Computed values

r2SCAN+rVV10 gives a neutral Ti vacancy (14-fold site) in orthorhombic FeTi3 (Cmcm) (periodic cell with 24 atoms) a DOS within ~0.4 eV of EF of 1.172 states/eV per atom. GGA-PBEsol predicts that As substituting for N in MgZr3N (Pmmm) (1 in 6) has a DOS within ~0.4 eV of EF of 0.722 states/eV per atom. OFR2 gives a neutral Al-on-Ni antisite (next to 8 Al) in IrNi3CuAl5 (P4mm) (40-atom cell) a DOS within ~0.4 eV of EF of 0.287 states/eV per atom. BEEF-vdW predicts that Re on the Mo site in tetragonal MoTa7 (P4/mmm) (substituted fraction x = 1/4) has a DOS within ~0.4 eV of EF of 1.181 states/eV per atom. vdW-DF-cx predicts that orthorhombic Al4Ca2PdPt5 (Cmmm) (remark: doubtful) has a DOS within ~0.4 eV of EF of 0.261 states/eV per atom. HSE predicts that a neutral O interstitial in Ti2CSb (R-3m) (28-atom cell) has a DOS within ~0.4 eV of EF of 0.539 states/eV per atom. SCAN+rVV10 predicts that tetragonal Co2MnSn (P4/mmm) has a DOS within ~0.4 eV of EF of 0.661 states/eV per atom, a spin polarisation of the electronic states near the Fermi level of -5.99 % and a maximum local spin moment of 3.465 μB. Measurements on Co2MnSn (L2_1, Fm-3m) find an ordered moment of 4 μB (for Mn). HSE gives Si substituting for C (next to 3 Ta and 3 Ti) in TiTa5Al2C4 (P-3m1) (6.25% Si) a DOS within ~0.4 eV of EF of 0.197 states/eV per atom. r²SCAN gives Ag on the Pd site (next to 3 Ni and 9 Pd) in rhombohedral NiPd5 (R32) (substituted fraction x = 1/20) a DOS within ~0.4 eV of EF of 1.152 states/eV per atom, a spin polarisation of the electronic states near the Fermi level of -40.00 %, a cell spin magnetic moment of 9.745 μB and a maximum local spin moment of 1.258 μB. rev-vdW-DF2 predicts that orthorhombic Nb2P (Pnma) has a DOS within ~0.4 eV of EF of 0.607 states/eV per atom. optB86b-vdW gives tetragonal Al5V4 (I4/mmm) a DOS within ~0.4 eV of EF of 0.736 states/eV per atom. r²SCAN predicts that tetragonal IrSn4 (P4/nbm) has a DOS within ~0.4 eV of EF of 0.321 states/eV per atom. GGA-PBEsol predicts that a neutral W-on-Ti antisite in WTi2VO8 (Cmmm) (24-atom cell) (remark: not the ground state) has a DOS within ~0.4 eV of EF of 0.430 states/eV per atom, a spin polarisation of the electronic states near the Fermi level of 23.94 %, a cell spin magnetic moment of 2.831 μB and a maximum local spin moment of 1.503 μB. GGA-PBEsol gives a neutral Tc vacancy in cubic CaF6Tc (Fm-3m) (periodic cell with 32 atoms) (remark: doubtful: the average over energy may be far from the value at the Fermi level itself, and can even change the other way) a DOS within ~0.4 eV of EF of 1.338 states/eV per atom. HSE predicts that In substituting for Ga in Y2Rh3GaGe4 (P-4m2) (1 in 4) has a DOS within ~0.4 eV of EF of 0.354 states/eV per atom. GGA-PBEsol gives trigonal CGe4Sn3 (P3m1) a DOS within ~0.4 eV of EF of 0.165 states/eV per atom. TM gives orthorhombic In2S4Sc (Imma) a DOS within ~0.4 eV of EF of 0.407 states/eV per atom. HSE gives tetragonal Pd2PuSi2 (I4/mmm) (+2.4% (110) biaxial strain) a DOS within ~0.4 eV of EF of 0.432 states/eV per atom. BEEF-vdW predicts that tetragonal CoPdTiZr (P4mm) has a DOS within ~0.4 eV of EF of 0.998 states/eV per atom. vdW-DF2 predicts that trigonal Hf2NbS8Zr (P3m1) (-0.8% strain applied along the [1-100] axis) has a DOS within ~0.4 eV of EF of 0.235 states/eV per atom. EV93 gives CGaNb2 MAX phase (P63/mmc) a DOS within ~0.4 eV of EF of 0.390 states/eV per atom. optB88-vdW gives Co on the Ni site (site 1 of 5) in tetragonal AgNi12Sn3 (P4/mmm) (8.33% Co-doped) a DOS within ~0.4 eV of EF of 1.063 states/eV per atom, a spin polarisation of the electronic states near the Fermi level of -27.44 %, a cell spin magnetic moment of 3.253 μB and a maximum local spin moment of 1.680 μB. r²SCAN predicts that Ag on the vanadium site in B2 RuV (substituted fraction x = 1/16) has a DOS within ~0.4 eV of EF of 1.219 states/eV per atom. HSE predicts that orthorhombic CCa3SeSi2 (Cmmm) has a DOS within ~0.4 eV of EF of 0.133 states/eV per atom and a highest Γ-point phonon frequency of the simulation cell of 1061 cm⁻¹.